## MgIrCoAl (space group F-43m), (110) surface, 4.2 Å film
PBEsol results
work function: 3.8 eV

## Pd$_{6}$CuAg (space group P4/mmm)
r2SCAN results
hydrostatic bulk modulus: 167 GPa

## Hf$_{6}$Ni$_{16}$Ge$_{7}$ (space group Fm-3m)
r2SCAN results
rms displacement along one axis at 0 K (Hf): 0.030 Å
rms displacement along one axis at 0 K (Ni): 0.040 Å
rms displacement along one axis at 0 K (Ge): 0.037 Å

## Hf$_{3}$Zr$_{4}$Co$_{2}$ (space group C2/m)
r2SCAN results
states at the Fermi level per eV per atom of its element (Hf 5d): 0.66
states at the Fermi level per eV per atom of its element (Zr 4d): 1.03
states at the Fermi level per eV per atom of its element (Co 3d): 0.51